{"compound": "Au₃Sn₂Te₂", "space_group": "C2/m", "method": "r2SCAN+rVV10", "energy above the ground-state hull [meV/atom]": 138, "atomization energy per atom [eV/atom]": 3.37, "DOS(EF) [per eV per atom]": 0.35, "bare electronic specific heat coefficient γ [mJ/(mol K²)]": 5.81, "density ρ [g cm⁻³]": 10.18, "formation enthalpy with spin-orbit coupling [eV/atom]": -0.027}
{"compound": "LaIr₂Al₂", "space_group": "P4/nmm", "method": "DFT (r2SCAN)", "energy above the ground-state hull [meV/atom]": 0.0, "atomization energy per atom [eV/atom]": 6.04, "DOS(EF) [per eV per atom]": 0.41, "bare electronic specific heat coefficient γ [mJ/(mol K²)]": 4.85, "density ρ [g cm⁻³]": 10.15, "formation enthalpy with spin-orbit coupling [eV/atom]": -0.951}